First-principles data

crystal; symmetry; theory; result
tetragonal In₄SbAs₂P; P4̄2m; DFT (PBEsol); "unit-cell volume 232.3 Å³; number of formula units Z 1"
trigonal Sb₂B₃N₃Te₂S; P321; r2SCAN+rVV10; "unit-cell volume 218.4 Å³; number of atoms in the cell 11"
monoclinic CuAgSbO₃; Pc; SevenNet-0+D3(BJ) (machine-learned potential); "unit-cell volume 309.4 Å³; number of atoms in the cell 24; volume per atom 12.89 Å³"
orthorhombic TiWN₂; Imm2; r2SCAN meta-GGA; unit-cell volume (Z = 2) 78.56 Å³
SrSb4O6Br2; I4/mmm; r2SCAN+D3(BJ); "unit-cell volume 461.4 Å³; number of formula units Z 2"
trigonal LiTi₃S₆; P3̄m1; r2SCAN+rVV10; unit-cell volume (Z = 1) 177.9 Å³
rhombohedral AlGaZnO₄; R3m; DFT (PBEsol); "unit-cell volume (hexagonal axes, 21 atoms) 217.2 Å³; volume per atom 10.34 Å³"
trigonal GaAl₅N₅As; P3m1; rVV10; "unit-cell volume 157.5 Å³; number of atoms in the cell 12"